Simulation summary

C12H18Fe3N4O18 [P-1] by r²SCAN+U+rVV10 → electron density-of-states effective mass 4.3 mₑ, CB effective density of states at 300 K 2.2e+20 cm^-3, energy offset of the next same-spin conduction band 0.16 eV, energy of the opposite-spin conduction band minimum above the CBM 0.01 eV, hole mass 6.8 mₑ, m*_DOS,h 11 mₑ
HfCaTl2O6 [R3] by r2SCAN → avg. Bader charge (Tl) 1.57 e, avg. Bader charge (Ca) 1.61 e, avg. Bader charge (Hf) 2.71 e, avg. Bader charge (O) -1.24 e
Zr3Pd4Bi2Sb2 [I-42m] by r2SCAN → electron polaron coupling constant α 0.132, electron polaron binding energy Ep 3.2 meV, polaron effective mass m*p (electron) 0.55 mₑ, Frohlich coupling strength for holes 0.179, hole polaron binding energy 4.3 meV, polaron effective mass mp* (holes) 0.89 mₑ
TaBiBa2O6 [C2/m] by r2SCAN → electron polaron coupling constant α 1.99, electron polaron binding energy Ep 139 meV, polaron effective mass m*p (electron) 0.80 mₑ, average longitudinal optical (LO) phonon energy 68 meV
RuNbGe [P-6m2] by PET-MAD-S 1.6 (machine-learned potential) → average volume per atom 15.4 Å³ per atom
W4TeSe7 [Cm] by r²SCAN+rVV10 → D_calc 9.188 g cm⁻³, average nearest-neighbor distance 2.546 Å, a-axis length 27.31 Å, lattice constant b 3.329 Å, c 5.760 Å, lattice angle β of the conventional cell 102.1 deg
huntite-type HoAl3B4O12, (10-11) facet, terminated by O over O and Al, from the bulk band edges by HSE06 (remark: 4f levels left out) → surface ionization potential (IP) 8.95 eV
UCrO4 [Pbcn] by r²SCAN+U → Cr spin moment magnitude (with SOC) 2.39 μB, U spin moment magnitude (with SOC) 0.90 μB, total spin moment (SOC included) 3.93 μB per formula unit
Ta4ScC5 [R-3m] by r2SCAN → elastic stiffness constant C11 585 GPa, elastic stiffness constant C12 150 GPa, elastic stiffness constant C13 165 GPa, elastic stiffness constant C33 550 GPa, elastic stiffness constant C44 231 GPa, elastic stiffness constant C14 32.2 GPa
SnFeZnF6 [C2] by r²SCAN+U → elastic stiffness constant C44 24.3 GPa, elastic stiffness constant C55 28.8 GPa, elastic stiffness constant C66 20.6 GPa, elastic stiffness constant C15 -11.7 GPa, elastic stiffness constant C25 4.0 GPa, elastic stiffness constant C35 -1.8 GPa
BaSO3 [Pm] by r2SCAN → elastic stiffness constant C44 21.0 GPa, elastic stiffness constant C55 3.8 GPa, elastic stiffness constant C66 31.4 GPa, elastic stiffness constant C15 1.3 GPa, elastic stiffness constant C25 2.6 GPa, elastic stiffness constant C35 4.8 GPa
InV6Sb [Pm-3] by r2SCAN → plasma energy 0.58 eV, root-mean-square Fermi velocity 1.23 ×10⁵ m/s, ρ0λ product 195 ×10⁻¹⁶ Ω m²
Y2MnO8As [I-4m2], temperature: 300 K by r²SCAN+U → κL along a 8.9 W/(m K), b-direction phonon thermal conductivity kph 8.9 W/(m K), κL,c 14 W/(m K)
pyrochlore Sn2Lu2O7, Vac_{Sn} by r²SCAN with HSE06 band edges → transition level (+4/+3) above Ev 0.57 eV, transition level (+4/+3) below Ec 3.85 eV, donor level (+1/0) above Ev 1.35 eV, donor level (+1/0) below Ec 3.07 eV, acceptor level (0/-1) above Ev 1.93 eV, acceptor level (0/-1) below Ec 2.49 eV
scheelite-type SrMoO4 [I41/a], holes by r²SCAN with spin–orbit coupling → Seebeck coefficient (1e+18 cm⁻³ doping, 300 K) 735 μV K⁻¹, Seebeck coefficient (1e+19 cm⁻³ doping, 300 K) 536 μV K⁻¹, Seebeck coefficient (1e+20 cm⁻³ doping, 300 K) 341 μV K⁻¹, Seebeck coefficient (1e+21 cm⁻³ doping, 300 K) 162 μV K⁻¹
Mg5CaS6 [C2/m] by r2SCAN → elastic stiffness constant C46 -1.4 GPa
AuCu4Er [F-43m] by r2SCAN → intensity reflection coefficient at 450 nm 55 %, intensity reflection coefficient at 550 nm 49 %, intensity reflection coefficient at 633 nm 39 %, intensity reflection coefficient at 650 nm 40 %
Al2Pt [Pnma] by r2SCAN → color coordinate L* 74, CIELAB red-green coordinate a* 1, b* -1, chroma C* 1
MgCd5S5Se [P3m1] by r2SCAN → D_calc 4.476 g cm⁻³, average nearest-neighbor distance 2.533 Å, a-axis length 4.174 Å, c 20.31 Å, average Mg-site bond length (4 nearest neighbors) 2.530 Å
Na3YB2O6 [P2_1/c] by r2SCAN → elastic stiffness constant C11 87.0 GPa, elastic stiffness constant C12 31.6 GPa, elastic stiffness constant C13 40.5 GPa, elastic stiffness constant C22 140 GPa, elastic stiffness constant C23 37.3 GPa, elastic stiffness constant C33 128 GPa
non-crystalline indium tungsten oxide (W/(In+W) = 0.1) by r2SCAN (remark: a learned potential made the glass) → static relative permittivity εr 15.8
Ca3IrC3N3 [P6_3/m], temperature: 300 K by r2SCAN → median speed of heat-carrying phonons along the lowest-κ direction 1.8 km/s, median heat-carrier lifetime in the least thermally conductive direction 8.5 ps
MgSiAsP [Cc], Vac_{Si}, growth conditions most conducive to defect formation by r²SCAN with HSE06 band edges (remark: further charges may be stable) → midgap formation energy 2.50 eV
Sc2Co4GaGe3 [P-4m2] by r2SCAN → N_3d(EF) of Sc in states/(eV·Sc atom) 0.88, N_3d(EF) of Co in states/(eV·Co atom) 1.05, N_4s(EF) of Ga in states/(eV·Ga atom) 0.037, N_4p(EF) of Ga in states/(eV·Ga atom) 0.46, N_4s(EF) of Ge in states/(eV·Ge atom) 0.036, N_4p(EF) of Ge in states/(eV·Ge atom) 0.34
PuRb3Br7 [Cm] by r²SCAN+rVV10 shifted to the HSE06 gap → computed energy difference ΔE (absorption onset minus band gap) 0.01 eV, direct absorption edge (α = 10 μm⁻¹) 2.91 eV, direct optical absorption coefficient α at λ = 589 nm 1.7 per μm, ideal solar cell efficiency for a 0.5 μm thick absorber with direct absorption only 23.9 %
Al3PtCa3Ge2 [P-62m] by r2SCAN → interband ε2 averaged over 800–2500 nm 13
Sc2MgS3 [C2/m] by r2SCAN → ΔHf -1.90 eV/atom
Al2Sr3As4 [C2/c], Vac_{As}, Wyckoff site 8f, x = 0.16, y = 0.08, z = 0.57 by HSE06 (remark: further charges may be stable) → triple donor level (+3/+2) above Ev 0.08 eV, triple donor level (+3/+2) below Ec 1.70 eV, double donor level (+2/+1) above Ev 0.16 eV, double donor level (+2/+1) below Ec 1.62 eV, donor level (+1/0) above Ev 1.15 eV, donor level (+1/0) below Ec 0.62 eV
KLiPaS3 [Cmcm] by r2SCAN → mean Bader atomic volume of potassium 22.3 Å^3, mean Bader atomic volume of lithium 3.4 Å^3, mean Bader atomic volume of protactinium 20.5 Å^3, mean Bader atomic volume of sulfur 34.9 Å^3
ZnPdF6 [R-3] by evGW0@r²SCAN → computed Eg (direct) 5.205 eV
Al7As2Sb5 [R3m], +1% uniaxial strain along [11-20] by HSE06 → lowest optical phonon frequency at Γ (imaginary shown as negative) 33.48 1/cm
CdHg4SeTe4 [R3m], lattice fixed to that of Hg4ZnSeTe4 by PBEsol → lowest optical phonon frequency at Γ (imaginary shown as negative) 14.10 1/cm